* Sc$_4$Cu$_4$PO$_7$ (Cm, monoclinic), close pair: DFT-r2SCAN total magnetization of the cell 1.999 μB, maximum atom-resolved spin moment 0.203 μB
* Hf$_2$ZrV$_2$Se$_{10}$ (C2/m, monoclinic), P substituting for Se (next to 2 Hf and 1 V), 10% P: HSEsol total magnetization of the cell 1.717 μB, maximum atom-resolved spin moment 1.739 μB
* tungsten trioxide (WO$_3$) (P$\bar{4}$2$_1$m, tetragonal), Co substituting for W, 1 in 8: DFT-r2SCAN total magnetization of the cell 3 μB, maximum atom-resolved spin moment 0.918 μB
* AlB$_2$P$_2$As (C2, monoclinic), Se substituting for P (next to 2 Al and 2 B), 1 in 12: r2SCAN+rVV10 total magnetization of the cell 1 μB, maximum atom-resolved spin moment 0.281 μB
* YMnAlS$_4$ (Imma, orthorhombic), Ge substituting for Al, 1 in 4: DFT (LDA) (remark: not the ground state) total magnetization of the cell 18.97 μB, maximum atom-resolved spin moment 4.116 μB
* ordered Cs$_{1.5}$Rb$_{0.5}$S (P$\bar{4}$m2, tetragonal), neutral Cs-site vacancy (site 3 of 3), 24-atom cell: v2-sregTM total magnetization of the cell 1.007 μB, maximum atom-resolved spin moment 0.082 μB
* Rb3NaW2O8 (P-3m1), As substituting for O (2-fold site), 1 in 16: DFT-HSE06 total magnetization of the cell 1 μB, maximum atom-resolved spin moment 0.366 μB
* Tl$_2$GeS$_3$ (P$\bar{1}$, triclinic), Nb substituting for Ge, 1 in 6: rVV10 total magnetization of the cell 1 μB, maximum atom-resolved spin moment 0.382 μB
* Cu2ZnSiS4 (Pmn21), Br substituting for S (site 1 of 3), 1 in 16: DFT-PBEsol total magnetization of the cell 1 μB, maximum atom-resolved spin moment 0.239 μB
* LuO$_2$ (C2/m, monoclinic), P substituting for O (next to 1 O), 1 in 16: r2SCAN+rVV10 total magnetization of the cell 1 μB, maximum atom-resolved spin moment 0.149 μB
* ordered In$_{0.25}$Ga$_{0.5}$Al$_{0.25}$Se (P3m1, trigonal), neutral antisite Al on the Se sublattice (site 3 of 8), 48-atom cell: rVV10 (remark: doubtful: the moment doesn't fit the electron count, so bands are partly filled on this k-mesh) total magnetization of the cell 0.750 μB, maximum atom-resolved spin moment 0.112 μB
* B$_6$P$_5$As (Cm, monoclinic), neutral P-site vacancy (site 4 of 5), 24-atom cell: DFT-PBEsol total magnetization of the cell 1 μB, maximum atom-resolved spin moment 0.125 μB